[r2SCAN+U] Li7Co3O8(O2) [C2/m]: density = 3.98 g/cm³, energy above competing phases = 71 meV/atom
[r2SCAN+rVV10] ZnAuRbSb2 [P4_2/mmc, tetragonal]: density = 6.98 g/cm³, cohesive energy = 2.64 eV/atom, states at Fermi level = 0.28 per eV per atom
[DFT (r2SCAN)] Ga4RhNiSc [P4/mmm, tetragonal]: energy above competing phases = 22 meV/atom, states at Fermi level = 0.25 per eV per atom
[r2SCAN+rVV10] La2PCl [R-3m, rhombohedral]: formation energy = -2.01 eV/atom